Calculated properties

Calculations on a-Sb21Ge8Si6Se65 with a learned potential yield a density of 4.477 g/cm³ and a number density of 31.945 atoms/nm³.

Calculations on La4InSbN (Cmcm) with r²SCAN+rVV10 yield an electrons per atom (filled shells, In 5p) of 2.3, a band centre from the Fermi level (filled shells, In 5p) of -1.10 eV, an electrons per atom (filled shells, Sb 5s) of 1.5, a band centre from the Fermi level (filled shells, Sb 5s) of -9.35 eV, an electrons per atom (filled shells, Sb 5p) of 3.7 and a band centre from the Fermi level (filled shells, Sb 5p) of -2.61 eV.